Simulation summary

Q: What does r2SCAN+U give for TlIn₂NpI₆ in R3?
A: The minimum neptunium–iodine bond distance d_min is 3.12 Å, the minimum indium–iodine bond distance d_min is 3.44 Å and the minimum thallium–iodine bond distance d_min is 3.46 Å.

Q: What does r2SCAN+rVV10 give for C₁₂H₁₃N₃O in P1̄?
A: The minimum hydrogen–nitrogen bond distance d_min is 1.03 Å, the minimum carbon–hydrogen bond distance d_min is 1.08 Å, the minimum carbon–oxygen bond distance d_min is 1.22 Å, the minimum carbon–nitrogen bond distance d_min is 1.31 Å and the shortest C–C bond length is 1.38 Å.

Q: What does r2SCAN meta-GGA give for La8S in P-62m?
A: The minimum lanthanum–sulfur bond distance d_min is 3.02 Å and the shortest La–La bond length is 3.57 Å.

Task: estimate the r2SCAN meta-GGA result for Sr₃CaO₄ in Pm3̄m.
Answer: minimum calcium–oxygen bond distance d_min 2.54 Å and minimum strontium–oxygen bond distance d_min 2.54 Å

Q: What does r2SCAN+rVV10 give for Tl₂HgSnTe₄ in I4̄2m?
A: The minimum tin–tellurium bond distance d_min is 2.79 Å, the minimum mercury–tellurium bond distance d_min is 2.88 Å and the minimum thallium–tellurium bond distance d_min is 3.56 Å.

Q: What does r2SCAN+rVV10 give for PtSe2F in P-1?
A: The minimum selenium–fluorine bond distance d_min is 1.85 Å and the minimum platinum–selenium bond distance d_min is 2.46 Å.

Task: estimate the r2SCAN+rVV10 result for Tl2USnTe4 in P2/m.
Answer: minimum uranium–tellurium bond distance d_min 3.03 Å, minimum tin–tellurium bond distance d_min 3.15 Å and minimum thallium–tellurium bond distance d_min 3.38 Å

Q: What does r2SCAN meta-GGA give for CsTlSO₄ in Cmcm?
A: The minimum sulfur–oxygen bond distance d_min is 1.48 Å, the minimum thallium–oxygen bond distance d_min is 2.89 Å and the minimum cesium–oxygen bond distance d_min is 3.05 Å.